{"formula": "Mo2Ni3Si", "sg": "P63/mmc", "case": "(11-20) surface", "xc": "the study of adsorption in BEEF-vdW (on RPBE's structures)", "Bayesian error estimate for the OH adsorption energy (BEEF-vdW) [eV]": 0.22, "BEEF-vdW ensemble uncertainty in the Cl adsorption energy [eV]": 0.11, "standard deviation of E_ads(Cl) − E_ads(OH) over the BEEF-vdW ensemble [eV]": 0.16}